Computed values

With r2SCAN+SOC, we obtain for AuGaS2 [Cc] a r2SCAN band gap with spin-orbit coupling of 1.57 eV.